| formula | symmetry | system | theory | remark | dimensionless electron–phonon coupling λ_el-ph | mean free path of electrons at room temperature [nm] |
|---|---|---|---|---|---|---|
| cubic LaYIr₄ | F4̄3m, cubic | - | DFT (r2SCAN) | - | 0.277 | 4.490 |
| monoclinic TaW₂MoP₄ | C2, monoclinic | - | DFT (r2SCAN) | - | 0.383 | 6.266 |
| orthorhombic LaZn | Imma, orthorhombic | - | DFT (r2SCAN) | - | 0.962 | 2.856 |
| orthorhombic NiTeSe | Pmn2₁, orthorhombic | at the lattice parameters of PdTeSe | DFT (PBEsol) | - | 0.514 | 4.008 |
| cubic IrSn₂ | Fm3̄m, cubic | - | DFT (PBEsol) | - | 0.500 | 7.906 |
| orthorhombic TiPtNi₂ | Cmcm, orthorhombic | - | DFT (PBEsol) | doubtful | 0.166 | 46.67 |
| orthorhombic La₂ScSn₂ | Immm, orthorhombic | - | DFT (r2SCAN) | - | 0.252 | 4.852 |
| trigonal PtNiCuAl₃ | P3m1, trigonal | uniaxially strained by -2.4% along [11̄00] | DFT (PBEsol) | - | 0.365 | 14.33 |